{"compound": "BiAgBa", "space_group": "#194", "method": "HISS", "volume of the conventional unit cell (6 atoms) [Å³]": 199.6}
{"compound": "zirconium triselenide (ZrSe₃)", "space_group": "#11", "method": "r2SCAN", "unit-cell volume [Å³]": 200.1, "number of atoms in the cell": 8}
{"compound": "OsTl₂CsCl₈", "space_group": "#10", "method": "r2SCAN+rVV10", "unit-cell volume (12 atoms) [Å³]": 357.8}
{"compound": "ruthenium diselenide (RuSe₂)", "space_group": "#205", "method": "PBEsol", "unit-cell volume (12 atoms) [Å³]": 206.9, "volume per atom [Å³]": 17.24}
{"compound": "PrPd2As2", "space_group": "I4/mmm", "method": "PBEsol", "unit cell volume [Å³]": 187.7, "number of formula units Z": 2}
{"compound": "MoN2", "space_group": "P-6m2", "method": "r2SCAN", "unit cell volume [Å³]": 28.35, "number of formula units Z": 1}
{"compound": "Sn₆Cu₂Ni₃Co", "space_group": "#164", "method": "MACE-MPA-0 (machine-learned potential)", "unit cell volume [Å³]": 216.2, "number of atoms in the cell": 12}
{"compound": "Sc5GeTe5", "space_group": "C2/m", "method": "r2SCAN+rVV10", "volume of the conventional unit cell [Å³]": 576.8, "number of atoms in the cell": 22}
{"compound": "Ti₆GeBi₂", "space_group": "#189", "method": "r2SCAN", "cell volume V (Z = 1) [Å³]": 169.3}
{"compound": "rock salt yttrium arsenide", "space_group": "#225", "method": "r2SCAN+rVV10", "unit cell volume (8 atoms) [Å³]": 195.6, "volume per atom [Å³]": 24.45}
{"compound": "ordered Mg₀.₅Hg₀.₅Se", "space_group": "#160", "method": "SevenNet-0 (machine-learned potential)", "unit-cell volume (hexagonal axes) [Å³]": 346.3, "number of atoms in the cell": 12, "volume per atom [Å³]": 28.86}
{"compound": "iridium(III) sulfide (Ir₂S₃)", "space_group": "#60", "method": "r2SCAN+rVV10", "unit-cell volume [Å³]": 313.4, "number of formula units Z": 4}
{"compound": "Ir₃VZr₂Si₃", "space_group": "#38", "method": "PET-OMat-S (machine-learned potential)", "unit-cell volume (Z = 2) [Å³]": 278.5, "volume per atom [Å³]": 15.47}
{"compound": "TiHfCuAs₃", "space_group": "#25", "method": "PBEsol", "unit-cell volume (6 atoms) [Å³]": 99.60}
{"compound": "Ta₃BiO₉", "space_group": "#11", "method": "r2SCAN", "conventional cell volume [Å³]": 335.4, "number of formula units Z": 2, "volume per atom [Å³]": 12.90}
{"compound": "brookite titanium dioxide", "method": "r2SCAN", "conventional cell volume [Å³]": 257.3, "number of atoms in the cell": 24}
{"compound": "Sn₂NiCu", "space_group": "#164", "method": "vdW-DF", "cell volume V [Å³]": 78.66, "number of formula units Z": 1}
{"compound": "θ-Ni2Si", "space_group": "P63/mmc", "method": "HSE06", "cell volume [Å³]": 63.74, "number of formula units Z": 2, "volume per atom [Å³]": 10.62}
{"compound": "SnZn₂Ni₃", "space_group": "#164", "method": "PET-OMat-S (machine-learned potential)", "unit cell volume (6 atoms) [Å³]": 79.83, "volume per atom [Å³]": 13.30}
{"compound": "ordered Ni₂Ge₀.₅Si₀.₅", "space_group": "#62", "method": "r2SCAN", "volume of the conventional unit cell [Å³]": 274.8, "number of atoms in the cell": 24}
{"compound": "SbGaO2S", "space_group": "P4mm", "method": "MACE-MPA-0 (machine-learned potential)", "unit cell volume [Å³]": 79.28, "number of atoms in the cell": 5}
{"compound": "NbLiN₂", "space_group": "#8", "method": "r2SCAN+rVV10", "cell volume (8 atoms) [Å³]": 82.80}
{"compound": "SbVBr₈", "space_group": "#3", "method": "LDA", "unit cell volume (10 atoms) [Å³]": 283.0}
{"compound": "Sc2AlRu", "space_group": "P4/mmm", "method": "r2SCAN", "volume of the unit cell [Å³]": 70.58, "number of atoms in the cell": 4}